When LiCu3Be2 (#123) is calculated with r2SCAN, the volume of the conventional unit cell is 63.66 Å³ and the number of formula units Z is 1.

When Hf2LiNi3Al2 (#156) is calculated with r2SCAN, the unit-cell volume (Z = 1) is 116.2 Å³.

We ran r2SCAN+U on Cr8PaSn7GeAs7O48 (#35) and found that its unit cell volume is 1511 Å³ and its number of atoms in the cell is 144.

When InAl2As3 (Imm2) is calculated with GFN1-xTB (tight binding), the cell volume V is 273.8 Å³, the number of atoms in the cell is 12 and the volume per atom is 22.82 Å³.

We ran HSE06 on PtTiGeSi (#31) and found that its cell volume (Z = 2) is 127.2 Å³.

We ran r2SCAN on ThCo3Cu2 (#191) and found that its unit cell volume (Z = 1) is 87.06 Å³.

We ran r2SCAN on Sr3Au2Ge2 (C2/m) and found that its unit-cell volume (14 atoms) is 390.3 Å³.

When CoPtAl2 (#26) is calculated with r2SCAN+rVV10, the cell volume V (8 atoms) is 107.4 Å³.

When SrSnO3 (#63) is calculated with HSE06, the unit cell volume (Z = 4) is 263.7 Å³.

We ran SevenNet-0 (machine-learned potential) on Cu3Se2 (#113) and found that its cell volume is 177.2 Å³ and its number of atoms in the cell is 10.

When Co3IrSb4Te4 (#146) is calculated with SevenNet-0 (machine-learned potential), the volume of the unit cell (hexagonal axes) is 766.1 Å³ and the number of formula units Z is 3.

When ordered In0.4Al0.6P0.8As0.2 (#160) is calculated with r2SCAN-L, the unit-cell volume (hexagonal axes) is 687.3 Å³, the number of atoms in the cell is 30 and the volume per atom is 22.91 Å³.